DFT results

[r²SCAN+rVV10 with HSE06 band edges] Fm-3m NdSe(100)/P-3m1 Ag2BaS2(10-11) Schottky contact (remark: this method failed a lab check: a barrier's change between two metals on one substrate; 4f levels left out): electron injection barrier = -0.22 eV, hole injection barrier = 2.21 eV